DFT results

crystal & symmetry & functional & remark & ω$_{max}$(Γ) [cm⁻¹] \\
\hline
W6PtAg & Pm-3 & PET-OMAD-S (machine-learned potential) & without LO-TO splitting & 225 \\